| compound | symmetry | theory | remark | magnetic moment per formula unit [μB] |
|---|---|---|---|---|
| RuAg6Pd2 | Immm | r2SCAN | another spin order may be lower | 2.57 |